DFT results

AMSET without the carriers' screening of phonons (r²SCAN's bands fitted to HSE06's, with spin-orbit coupling) run on Al1 Na1 Sn5 in P2_1, #4 finished: S (AMSET, p = 10¹⁹ cm⁻³, T = 900 K) = 379 μV K⁻¹, hole POP scattering rate at 900 K (undoped crystal) = 52.9 per ps
AMSET without the carriers' screening of phonons (r²SCAN's bands fitted to HSE06's, with spin-orbit coupling) run on As1 Ge1 P1 Zn1 in I2_12_12_1, #24 finished: S (AMSET, p = 10¹⁹ cm⁻³, T = 900 K) = 445 μV K⁻¹, hole POP scattering rate at 900 K (undoped crystal) = 34.8 per ps